Compound & Space group & Case & Theory & Remark & Result \\
\hline
triclinic Li2VP2O7 & P-1, #2 & - & r2SCAN+U & - & electron effective mass 0.57 m_e \\
CaPdZnGe2 & I-4m2 & - & r²SCAN & - & interband ε2 (0.5 eV) 27; interband ε2 (0.75 eV) 32; interband ε2 (1 eV) 24; interband ε2 (1.25 eV) 14; interband ε2 (1.5 eV) 11; interband ε2 (2 eV) 14 \\
monoclinic Bi2Se3 (dibismuth triselenide) & P21/m, #11 & - & r2SCAN+rVV10 & - & mean phonon frequency (Bi) 74 cm-1; mean phonon frequency (Se) 120 cm-1 \\
ScPd2Ga on Ge(111) & - & - & r2SCAN with HSE06 band edges & this method failed its lab check & electron barrier 0.34 eV; hole barrier 0.32 eV \\
triclinic CdBiSb & P1, #1 & - & r2SCAN+rVV10 & - & bulk modulus 57 GPa \\
C2P2O6Te2 & C2/c & at 6 GPa & HSE06+D3 & - & theoretical band gap 2.47 eV \\
P63/mmc WS2(0001) on P-4m2 AlGaAs2(112) [zincblende (110)] & - & - & r2SCAN+rVV10 with HSE06 band edges & - & valence offset (film less substrate) -0.06 eV; conduction offset (film less substrate) -0.30 eV \\
Ag5ZnIn & P4/mmm & Sn substituting for In, 1 in 4 & WC & - & density of states within about 0.4 eV of the Fermi level 0.339 states/eV per atom \\
orthorhombic HfCoNiPt & Pmmm, #47 & - & r²SCAN & - & field gradient's asymmetry (Hf) 0.09; field gradient Vzz (Co) -3.39 ×10²¹ V/m²; field gradient's asymmetry (Co) 0.51 \\
tetragonal FeNi2Pt & P4/mmm, #123 & - & r²SCAN & - & colour CIELAB (L*) 86; colour CIELAB (a*) 1; colour CIELAB (b*) -1; colour CIELAB (C*) 1 \\
orthorhombic Ca4CrN4 & Pnma, #62 & - & r²SCAN & - & field gradient Vzz (Cr) 12.7 ×10²¹ V/m²; field gradient's asymmetry (Cr) 0.34; quadrupole coupling size (Cr) 46.2 MHz; highest NQR line (Cr) 23.5 MHz \\
Sr2SH2 & P-3m1 & +2.25% shear strain between [1-100] and [0001] & HSE06 & - & theoretical band gap 2.82 eV \\